DFT results

According to DFT-r2SCAN, ScCo3Zn9 (space group C2/m) has a d_NN(Co–Zn) of 2.44 Å and a d_NN(Sc–Zn) of 2.91 Å.